Computed values

Task: estimate the r2SCAN+rVV10 result for Ba2SiSe2S2 (P21/m).
Answer: hole eff. mass (b direction) 0.22 m_0, hole effective mass along c 7.5 m_0 and hole effective mass perpendicular to the bc plane 39 m_0

Q: What does DFT-PBEsol give for V₂Rh₃Ir₃ (P-6m2, no. 187)?
A: The average DOS within approximately ±0.2 eV of the Fermi level is 0.490 states/eV per atom, the Hill-averaged shear modulus GH is 179.5 GPa, the aggregate Young's modulus Y (VRH) is 454.0 GPa, the stiffness matrix element C11 is 587.7 GPa, the stiffness matrix element C12 is 193.5 GPa and the stiffness matrix element C13 is 176.4 GPa.

Q: What does r2SCAN+U give for Sr3Ti2VO9 (C2/m)?
A: The ΔEf is -3.29 eV per atom.

Task: estimate the DFT-r2SCAN result for Ti₄SnSb (P-6m2, no. 187).
Answer: largest site-resolved magnetic moment 0.60 Bohr magnetons, magnetisation μ0M 0.11 T, absolute spin polarisation at the Fermi level 49 % and energetic preference for ferromagnetism over the lowest-lying alternative ordering 10 meV per magnetic atom

Q: What does r2SCAN+rVV10 give for ordered CrSe₁.₅S₀.₅ (P3m1, no. 156)?
A: The E_hull is 182 meV atom⁻¹, the energy of cohesion is 3.69 eV per atom and the density ρ is 5.30 g cm⁻³.

Q: What does DFT-r2SCAN give for AgSc23Se24S24 (P1)?
A: The shear modulus of elasticity is 29 GPa and the E-modulus is 73 GPa.

Task: estimate the DFT-r2SCAN result for Zr2TiAs2 (P4/mbm).
Answer: free-carrier plasma energy without interband screening 2.43 eV, minimum unscreened plasma energy over polarizations 2.33 eV, lowest plasmon frequency 18.98 eV, absorptance averaged over the solar spectrum in the opaque limit 46 %, T_vis of a 10 nm film 29 % and spectral width of the hyperbolic regime 0.00 eV

Q: What does DFT-HSE06 give for AgFeCl₅ (C2/c, no. 15)?
A: The theoretical VBM–CBM gap is 0.99 eV.

Q: What does DFT-r2SCAN give for NbFeRuSn (F-43m, no. 216)?
A: The total DOS at the Fermi energy calculated with SOC is 0.33 per eV per atom.

Task: estimate the r2SCAN+rVV10 with HSE06 band edges result for a Cd self-interstitial in zinc-blende CdSe (F-43m, no. 216) (optimal growth conditions for forming the defect) (remark: further charges may be stable).
Answer: energy of formation for net charge +2 with the electron chemical potential at the VBM -1.04 eV, energy of formation for net charge +1 with the electron chemical potential at the VBM 0.42 eV and energy of formation for net charge 0 with the electron chemical potential at the VBM 1.93 eV

Q: What does r2SCAN's bands fitted to HSE06's (with spin-orbit coupling) give for ordered Mg₀.₁₂₅Cd₀.₈₇₅Te₂ (P-1, no. 2) (temperature: 900, bands: hse06, carriers: electrons, doping: 19)?
A: The energy gap Eg of the band structure used, at the HSE06+SOC level is 1.04 eV.

Q: What does PET-OMat-S (machine-learned potential) give for Cr₆AlSi (P4/mmm, no. 123)?
A: The ΔEf is -0.07 eV per atom.

Task: estimate the r2SCAN+rVV10 result for amorphous Al₂O₃-SiO₂-SrO (molar ratio 29:36.1:34.8) (remark: a learned potential made the glass).
Answer: 300 K min. thermal conductivity (Cahill-Pohl) 0.99 W/m·K, Cahill-Pohl minimum thermal conductivity at high temperature 1.1 W/m·K, longitudinal acoustic velocity 5.62 km s⁻¹ and transverse sound velocity 3.05 km s⁻¹

Q: What does DFT-PBEsol give for K2LiP (R3m)?
A: The ΔEf is -0.32 eV per atom.

Q: What does DFT-r2SCAN give for BaLa₂IrO₆(O₂) (P2/m, no. 10) (remark: without LO-TO splitting)?
A: The highest optical phonon frequency at Γ is 906 cm-1.

Q: What does HSE06@PBE give for an atomically thin sheet of BiSbTe₃ (P2₁/m, no. 11) (1L nanosheet)?
A: The E_vac − E_CBM is 4.12 eV.